Simulation summary

r2SCAN+D3 predicts that USi3 in Pm-3m has a cell volume of 64.00 Å³ and a number of formula units Z of 1.

TM gives Au2CaP in Cm, No. 8 a conventional cell volume of 170.3 Å³, a number of formula units Z of 2 and a volume per atom of 21.29 Å³.

PET-OMat-S (machine-learned potential) predicts that Y3In3SeS5 in Cm (remark: doubtful: the cells may differ in a second way, such as a distortion that only some of them made, so their differences needn't come from the stated change) has a cell volume V of 651.7 Å³ and a number of formula units Z of 2.

DFT-r2SCAN predicts that CdHgSe2Te2Zn2 in Cm, No. 8 has a unit-cell volume (16 atoms) of 460.8 Å³.

PET-OMat-S (machine-learned potential) predicts that GeO8Si2Sn in Immm, No. 71 has a cell volume V of 229.6 Å³ and a number of formula units Z of 2.

DFT-r2SCAN predicts that FeNi2Au in Pmc21 has a unit-cell volume of 405.8 Å³ and a number of formula units Z of 8.

AM05 predicts that Mg2Si in Fm-3m has a volume of the unit cell (12 atoms) of 253.3 Å³.

r2SCAN+rVV10 gives K2BaSnTe4 in I-42m a unit cell volume (Z = 2) of 588.6 Å³.

r2SCAN+D4 gives Al4GaInN3P3 in Cm, No. 8 a conventional cell volume (24 atoms) of 375.7 Å³.

PBEsol+SOC predicts that cubic Laves phase Al2La in Fd-3m, No. 227 has a volume of the conventional unit cell of 523.3 Å³, a number of formula units Z of 8 and a volume per atom of 21.81 Å³.

r2SCAN+rVV10 gives GePbSe2 in Pmn21, No. 31 a unit cell volume of 211.3 Å³ and a number of atoms in the cell of 8.

optB88-vdW gives Co3Ni2 in P4/mmm, No. 123 a unit cell volume of 107.8 Å³ and a number of formula units Z of 2.

GFN1-xTB (tight binding) predicts that Si3Sn in P-4m2, No. 115 has a cell volume V of 96.37 Å³ and a number of formula units Z of 1.

DFT-PBE predicts that O8TiV2W in P2/m, No. 10 has a conventional cell volume of 127.9 Å³, a number of formula units Z of 1 and a volume per atom of 10.66 Å³.

PBE+D3(BJ) gives NbMo2S6 in Cm a conventional cell volume of 311.7 Å³, a number of formula units Z of 2 and a volume per atom of 17.32 Å³.

r2SCAN+rVV10 predicts that CaC3Cl2 in P-3m1 has a unit cell volume (12 atoms) of 226.3 Å³.